Calculated properties

[DFT (r2SCAN)] Al6Ga12Cu [R-3]: permittivity at 633 nm (ε1) = -35, permittivity at 633 nm (ε2) = 30
[r²SCAN+rVV10] Ti2TeS6 [C2/m]: energy of formation = -0.97 eV per atom
[r²SCAN with HSE06 band edges] CuLa3O2S3 [Pnma], S_O defect, site 4c at 0.23 0.25 0.99, in the growth that favours it most: formation energy with Fermi level at valence band top (charge +2) = 2.51 eV
[DFT (r2SCAN)] a-Hf28.6Si3.4Al1.7O66.4 (remark: a learned potential made the glass): static dielectric constant = 16.1